DFT results

Formula	Space group	Theory	Sulfur K-edge XANES linear dichroic signal [Mb]	E_CBM − E_peak for the first S K-edge XANES peak (BSE) [eV]
Cu2HgGeTeS3	Cm	BSE on r2SCAN	0.44	-0.6